According to r²SCAN+U, Fe2F5·2H2O in C2/c has an energy above hull of 1 meV/atom and a density of 2.99 g/cm³. In experiments on Fe2F5(H2O)2 (Imma), the density is 2.94 g/cm³ (single crystal, measured density).
At the r²SCAN + SOC level, InCr4Se8 in F-43m shows an orbital moments (spins along a, Cr) of -0.018 μB.
According to r2SCAN meta-GGA, SrAu11Zn in C2/m has a mean Bader charge (Sr) of 1.51 e, a mean Bader charge (Au) of -0.20 e and a mean Bader charge (Zn) of 0.66 e.
At the N12 level, Hf3Mo2C3N2 in I4/mmm shows a density of states within about 0.2 eV of the Fermi level of 0.417 states/eV per atom.
At the r2SCAN meta-GGA level, ZrTi2SnC in P4/mmm shows a sizes of spin moments (with spin-orbit coupling, Ti) of 0.38 μB.
According to PBEsol0, Cs2MoOF5 in I4mm (-3.6% biaxial strain parallel to (001), zero out-of-plane strain) (remark: without LO-TO splitting) has a highest zone-center phonon of 998 cm⁻¹.
According to r2SCAN meta-GGA, Ta2Pd8Al in Immm has a resistivity times mean free path along worst axis of 63.2 ×10⁻¹⁶ Ω m².
At the r2SCAN meta-GGA level, BaSrAg2Se2F2 in P4mm shows a field gradient Vzz (Sr) of 3.80 ×10²¹ V/m², a field gradient's asymmetry (Sr) of 0.00, a quadrupole coupling size (Sr) of 28.0 MHz, a highest NQR line (Sr) of 4.67 MHz, a field gradient Vzz (F) of -1.03 ×10²¹ V/m² and a field gradient's asymmetry (F) of 0.60.
According to HSE06 hybrid DFT, Al_{B}-N_{B} in h-boron nitride in P63/mmc has a binding energy (positive if they attract) (Fermi level at mid-gap) of 0.26 eV and a binding energy (positive if they attract) (between neutral defects) of 0.26 eV.
According to HSE06 hybrid DFT, K4Sr28Sn11Bi28 in P222 has a calculated least direct gap of 0.47 eV.
According to r²SCAN+rVV10, AgBrF5 in P-1 has a nearest neighbours (Br–F) of 1.84 Å and a nearest neighbours (Ag–F) of 2.04 Å.
According to r2SCAN meta-GGA, La4RhIn12 in Im-3m has a plasma frequency of 3.31 eV, a rms Fermi velocity of 5.75 ×10⁵ m/s and a resistivity times mean free path of 27.7 ×10⁻¹⁶ Ω m².
According to r2SCAN meta-GGA, the 119Sn Mössbauer spectrum of In2Sn5 in Immm has a mean isomer shift against CaSnO3 or SnO2 of 2.78 mm/s.
According to r2SCAN meta-GGA, Nb4Mo3Cr in P4/mmm has a resistivity times mean free path along worst axis of 12.5 ×10⁻¹⁶ Ω m².
According to r2SCAN meta-GGA, CoNiAl2 in P4/mmm has a states at the Fermi level per eV per atom of its element (Co 3d) of 0.31, a states at the Fermi level per eV per atom of its element (Ni 3d) of 0.24 and a states at the Fermi level per eV per atom of its element (Al 3p) of 0.16.
At the r²SCAN+rVV10 level, melt-quenched amorphous Se51S34Sb15 shows a density of 3.965 g/cm³ and a mean bond length of 2.394 Å.
According to r²SCAN+rVV10, monolayer TiS3 on Al(110) (remark: the sheet didn't stay whole) has a unrelaxed work of separation of 1.819 J/m², a spacing of 2.167 Å, a work function of the contact of 4.130 eV and a change of vacuum level on adding the sheet of 0.842 eV.
At the r2SCAN meta-GGA level, K2CaZnSTe2 in Cm shows a lowest optical phonon at the zone centre (negative if imaginary) of 62.13 cm⁻¹, a mean electronic relative permittivity of 4.408 and a long-wavelength refractive index (mean over directions) of 2.099.
According to r2SCAN meta-GGA, CaCl2-type platinum(IV) oxide has an energy above hull of 0.0 meV/atom, a cohesive energy of 4.41 eV/atom, a density of 11.73 g/cm³ and a formation energy with spin-orbit coupling of -0.652 eV/atom. As measured, PtO2 (P-3m1) has a density of 10.2 g/cm³. As measured, PtO2 (phase not stated) has a formation enthalpy of -133.98 kJ/mol (298 K).
At the r2SCAN meta-GGA level, Mg4RhZn3 in P4/mmm shows a states at the Fermi level of 0.29 per eV per atom.
At the r2SCAN meta-GGA level, the (010) surface of Cs8Hg7RuH8F48 in P1 shows a surface energy of 0.2 J/m².
According to r2SCAN meta-GGA, Au5Zn6 in Immm has a resistivity times mean free path along worst axis of 11.9 ×10⁻¹⁶ Ω m².
At the r2SCAN meta-GGA level, KLiMnSe2 in I-4m2 shows a magnetic moment of 0.0 μB per atom.
At the r2SCAN meta-GGA level, Eu2Ti2O7 in Fd-3m shows a bulk modulus of 191 GPa.
At the r²SCAN+rVV10 with HSE06 band edges level, Ni on Al's site in K3AlP2 in P-1 (site 2i at 0.35 0.22 0.57, in the growth that favours it most) (remark: further charges may be stable) shows a formation energy with Fermi level in mid gap of 0.97 eV.
According to HSE06 hybrid DFT, Rb2LiDyBr6 in Fm-3m (remark: 4f levels left out) has a calculated band gap of 5.4 eV.
At the r2SCAN meta-GGA level, Zr2Au4Zn3 in C2/m shows a states at Fermi level with spin-orbit coupling of 0.41 per eV per atom.
At the r2SCAN meta-GGA level, SrZnSbF in P4/nmm (at 300 K) (remark: These force constants put the top of the spectrum at 290 cm⁻¹, where frozen waves give 316, so the fit is doubtful) shows a lattice thermal conductivity within one 100 nm grain (a) of 2.4 W/(m K), a lattice thermal conductivity within one 100 nm grain (b) of 2.4 W/(m K) and a lattice thermal conductivity within one 100 nm grain (c) of 0.92 W/(m K).
According to r²SCAN with HSE06 band edges, the point defect v_{O} in Ba2Ga6O11 in Pnnm (8h site at (0.18, 0.55, 0.16)) (remark: further charges may be stable) has a transition level above valence band (+2/0) of 2.77 eV and a transition level below conduction band (+2/0) of 1.77 eV.
At the r2SCAN meta-GGA level, Mn2AsP in P-6m2 (remark: metallic, and in good metals electrons carry most of the heat) shows a bulk over shear modulus of 1.36, a longitudinal sound speed of 5.05 km/s, a transverse sound speed of 3.07 km/s, a mean sound speed of 3.39 km/s, a Debye temperature of 404 K and a minimum lattice thermal conductivity of 1.0 W/(m K).
At the r²SCAN+rVV10 level, K2Cd3SnP4 in Cm shows a states at Fermi level with spin-orbit coupling of 0.03 per eV per atom.
According to r2SCAN meta-GGA, Ti2Pd3Cu3 in R32 (remark: metallic, and in good metals electrons carry most of the heat) has a bulk over shear modulus of 4.38, a longitudinal sound speed of 5.00 km/s, a transverse sound speed of 2.09 km/s, a mean sound speed of 2.37 km/s, a Debye temperature of 293 K and a minimum lattice thermal conductivity of 0.88 W/(m K).